Simulation summary

CrFeSi2Y [I-4m2, No. 119]
functional: r2SCAN meta-GGA
Y 4d PDOS at EF (states/eV/Y atom): 0.36
Cr 3d PDOS at EF (states/eV/Cr atom): 0.63
Fe 3d PDOS at EF (states/eV/Fe atom): 0.57
Si 3p PDOS at EF (states/eV/Si atom): 0.10

PtRh3Te8 [C2/m, No. 12]
functional: r2SCAN+rVV10
400–700 nm absorption cross section per volume of a sphere in water in the small-particle limit: 15 μm²/μm³
700–1350 nm absorption cross section per volume of a sphere in water in the small-particle limit: 5.3 μm²/μm³

Cl2Cs2I4Ti [C2/m, No. 12]
functional: r2SCAN+rVV10
formation energy: -1.60 eV/atom

ordered In0.8Ga0.2Sb [Imm2, No. 44]
functional: DFT (PBEsol)
lowest q = 0 optical phonon frequency ν_opt (minus sign if imaginary): 35.00 cm⁻¹
lattice thermal conductivity at room temperature, averaged over x, y and z: 8.704 W/(m·K)
average lattice thermal conductivity of the isotopically pure crystal at room temperature: 8.744 W/(m·K)